First-principles data

PBEsol gives Nb3Ni4 [I4/mmm, no. 139] a unit cell volume of 189.4 Å³ and a number of atoms in the cell of 14. PBE gives monoclinic Na3YCl6 a unit cell volume (Z = 2) of 525.6 Å³ and a volume per atom of 26.28 Å³. PBEsol predicts that HfZr2TaMo2 [Imm2] has a unit cell volume of 227.9 Å³ and a number of formula units Z of 2. r2SCAN+rVV10 gives Ti3RhIr2Bi3 [Imm2, no. 44] a unit cell volume (Z = 2) of 363.4 Å³. r2SCAN predicts that Mg4SeTe3 [Pmn21] has a unit cell volume of 508.3 Å³, a number of formula units Z of 2 and a volume per atom of 31.77 Å³. HSE06 predicts that InGaP2 [P3m1, no. 156] has a unit cell volume (4 atoms) of 92.04 Å³. PBEsol gives Cr12AlGaGe2 [Fm-3, no. 202] a unit cell volume of 744.8 Å³ and a number of formula units Z of 4. PET-MAD-S 1.6 (machine-learned potential) gives wurtzite MgO a unit cell volume of 47.17 Å³ and a number of atoms in the cell of 4. r2SCAN gives YScRh2Ga4 [Amm2] a unit cell volume of 276.5 Å³ and a number of atoms in the cell of 16. rev-vdW-DF2 gives AsCl5 [Pmmn, no. 59] a unit cell volume of 334.4 Å³ and a number of formula units Z of 2. PW91 predicts that KO4I [I4_1/a, no. 88] has a unit cell volume (Z = 4) of 431.5 Å³. PBEsol predicts that Zr2AlC MAX phase has a unit cell volume (Z = 2) of 135.9 Å³ and a volume per atom of 16.99 Å³. r2SCAN predicts that CdHg4Se3STe [C222_1, no. 20] has a unit cell volume of 1192 Å³ and a number of atoms in the cell of 40. PBEsol gives Cu3TeS3Cl [R3m] a unit cell volume (hexagonal axes, 24 atoms) of 465.0 Å³. r2SCAN+D4 gives LaBiSe4 [P4/nmm, no. 129] a unit cell volume of 301.0 Å³ and a number of atoms in the cell of 12. PBEsol predicts that Sn2Ge5Si5 [P3m1, no. 156] has a unit cell volume of 280.7 Å³, a number of atoms in the cell of 12 and a volume per atom of 23.39 Å³. LDA predicts that Ta2Ti2CN3 [Cm] has a unit cell volume (Z = 2) of 185.3 Å³ and a volume per atom of 11.58 Å³. PBEsol gives InGa2SbAs4 [Pmm2, no. 25] a unit cell volume (Z = 1) of 213.1 Å³. r2SCAN+rVV10 gives YVO3 [Pnma] a unit cell volume of 222.6 Å³ and a number of atoms in the cell of 20. r2SCAN+U predicts that Ru2VO4F2 [C2/m] has a unit cell volume of 218.0 Å³ and a number of formula units Z of 2. LDA gives SnPtS4 [C2/m] a unit cell volume of 235.9 Å³ and a number of atoms in the cell of 12. r2SCAN predicts that Sc3InO [Pm-3m, no. 221] has a unit cell volume of 87.15 Å³, a number of atoms in the cell of 5 and a volume per atom of 17.43 Å³. PBEsol predicts that In2GaAlSb4 [P1, no. 1] has a unit cell volume of 254.0 Å³ and a number of formula units Z of 1. PBEsol gives ZrTi2N3 [Immm] a unit cell volume (Z = 2) of 122.6 Å³. r2SCAN gives Ge3Si2 [Imm2] a unit cell volume of 432.2 Å³ and a number of formula units Z of 4. r2SCAN+rVV10 gives NiAs-type TiAs a unit cell volume (Z = 2) of 69.88 Å³. PBEsol gives Bi2AlGaO6 [R3] a unit cell volume (hexagonal axes) of 345.5 Å³, a number of formula units Z of 3 and a volume per atom of 11.52 Å³. r2SCAN predicts that Ba2Nb4O6N [I4/mmm, no. 139] has a unit cell volume of 377.5 Å³ and a number of atoms in the cell of 26. r2SCAN+D4 predicts that trigonal GeSb4Te7 has a unit cell volume (Z = 1) of 382.7 Å³. r2SCAN predicts that Ir4SiGe [Pmn21] has a unit cell volume of 166.2 Å³ and a number of formula units Z of 2. r2SCAN gives Mg5Pd [P4/mmm, no. 123] a unit cell volume of 120.7 Å³ and a number of atoms in the cell of 6. PBEsol predicts that HfTi2 [P6/mmm, no. 191] has a unit cell volume of 54.81 Å³ and a number of formula units Z of 1.